Computed values

crystal, symmetry, observed, method, static dielectric constant
GaP, -, "static permittivity 11.1 (zincblende, 298 K)", BLYP, 13.9
Ba5TeSe4, Immm, -, PBEsol, 14.1
Au2SnS2Se, Cmc21, -, PBEsol, 10.2
Cd2GeO4, I-42m, -, r2SCAN, 7.9